r2SCAN+rVV10 run on Ag₂HgSiSe₄ (I4̄2m, #121) finished: band centre from the valence band top (filled shells, Se 4p) = -3.05 eV
DFT (r2SCAN) run on Ag₃AsO₄ (P4̄3n, #218) finished: net magnetic moment = 0.0 μB/atom
r2SCAN+rVV10 run on Bi2CuMnSe5 (Cmc21) finished: sizes of spin moments (with spin-orbit coupling, Mn) = 4.07 μB, net spin moment (with spin-orbit coupling) = 3.99 μB per formula unit
PET-OMat-S (machine-learned potential) run on hexagonal Mn₃Ge (P6₃/mmc, #194), (0001) plane strained biaxially by +2.4% (remark: without LO-TO splitting) finished: highest zone-center phonon frequency = 266 cm-1
r2SCAN+rVV10 shifted to the HSE06 gap run on C3Se2Cl4 (P21/m) finished: refractive index at 589 nm (at 39° from c) = 1.72, refractive index at 589 nm (at 40° from a) = 2.54, refractive index at 589 nm (along b) = 2.93
DFT (r2SCAN) run on Y₂Ti₃Si₄ (P2₁/c, #14), (100) face, Si-terminated, with Y beneath finished: surface energy = 1.5 J/m2
r2SCAN with spin–orbit coupling run on YMoB₄ (Pbam, #55) (remark: The undoped crystal's own electrons and holes change the coefficient by 10 μV/K or more up to 10¹⁸ per cm³ at 300 K, up to 10¹⁹ at 600 K and up to 10²⁰ at 900 K, and the second set's often at heavier doping and lower temperature too. Those values, of which some even have their sign reversed, hang on the gap, and on giving electrons and holes the same relaxation time. r2SCAN usually makes a gap too narrow. HSE06 gives these bands a gap of 0.54 eV) finished: undoped Seebeck coefficient (300 K) = 47 μV/K, undoped Seebeck coefficient (600 K) = 9 μV/K, undoped Seebeck coefficient (900 K) = -14 μV/K
r2SCAN+U run on CuMg₆Ni₁₁O₁₈ (P1̄, #2) finished: shear modulus = 111 GPa, Young's modulus = 279 GPa
hybrid DFT (HSE06) run on YB₆ (Pm3̄m, #221), Ta substituting for Y, 1 out of 4 (remark: doubtful: it includes the strain energy of another functional's geometry) finished: substitution energy = 4.7 eV
DFT (r2SCAN) run on WMo₃N₄ (Pmm2, #25) finished: phonon-limited resistivity at 300 K = 43 μΩ cm
DFT (r2SCAN) run on Ti₂GaC MAX phase, dilute-limit Cu incorporation (remark: it replaces Ga) finished: heat of solution at saturation = 0.88 eV, change of volume = -2.4 Å³ per solute atom
hybrid DFT (HSE06) run on Sr₂Ni₂As₂N (P1̄, #2) finished: density of states within about 0.4 eV of the Fermi level = 0.428 states/eV per atom
DFT-LDA run on HfTi₂Si₃ (C2, #5) finished: density of states within about 0.4 eV of the Fermi level = 0.432 states/eV per atom
DFT (r2SCAN) run on TiV₄Ir₅ (Pmma, #51) finished: log moment slope with log volume = 6.93, hydrostatic bulk modulus = 272 GPa
PBEsol+DMFT run on Ti₅Pd₂ (I4/mmm, #139) finished: largest lasting moment of a d shell in the paramagnet = 0.267 μB, largest instantaneous moment of a d shell = 1.688 μB, mass enhancement of the quasiparticles = 1.233
DFT (r2SCAN) run on TaMoGa (I4mm, #107) finished: elastic constant (C11) = 313 GPa, elastic constant (C12) = 152 GPa, elastic constant (C13) = 133 GPa, elastic constant (C33) = 366 GPa, elastic constant (C44) = 103 GPa, elastic constant (C66) = 135 GPa
r2SCAN with HSE06 band edges run on Cu₂HgSiTe₂S₂ (C2, #5), Te vacancy finished: zero phonon line (hole capture at charge -1) = 0.83 eV, relaxation energy (hole capture at charge -1) = 0.17 eV, mean phonon energy (hole capture at charge -1) = 20 meV, classical barrier to nonradiative capture (hole capture at charge -1) = 0.63 eV, emission peak if radiative (hole capture at charge -1) = 0.66 eV, emission width at 300 K (hole capture at charge -1) = 0.23 eV
DFT (r2SCAN) run on LiScGeO₄ (P4₁22, #91), neutral O vacancy finished: change of the net moment by a vacancy = 0.00 μB
DFT-LDA run on Ge₃SeTe₂ (P3m1, #156), (112̄0) face, film 8.2 angstroms in thickness (remark: doubtful: it includes the strain energy of another functional's geometry) finished: surface energy = 0.5 J/m2
r2SCAN+U run on bonaccordite (Ni₂FeO₂(BO₃)) finished: shear modulus = 83.2 GPa, Young's modulus = 218 GPa, Poisson ratio = 0.31, density = 5.16 g/cm³, hydrostatic bulk modulus = 189 GPa, universal anisotropy index = 0.68; vs experiment: density = 5.19 g/cm³ (bonaccordite)
DFT (r2SCAN) run on LaSc₂Al (P4/mmm, #123) finished: interband ε2 (3 eV) = 9.6, interband ε2 (5 eV) = 6.0
hybrid DFT (HSE06) run on Cu2ThZrN2Se2 (Pmma) finished: computed least direct gap = 1.56 eV, computed band gap with spin-orbit coupling = 1.46 eV, density = 7.74 g/cm³, energy above competing phases = 47 meV/atom
DFT (r2SCAN) run on inverse spinel MgFe₂O₄ (Imma, #74) finished: lattice constant a = 5.885 Å, lattice constant b = 5.918 Å, lattice constant c = 8.323 Å
DFT (r2SCAN) run on SrSc₂O₄ (Cmcm, #63), T/K = 300 finished: lattice thermal conductivity (a) = 11 W/(m K), lattice thermal conductivity (b) = 6.9 W/(m K), lattice thermal conductivity (c) = 7.9 W/(m K)